DFT results

* tetragonal Mg2 Zn3 Zr1 (#123): DFT (r2SCAN) V/N 17.5 Å3/atom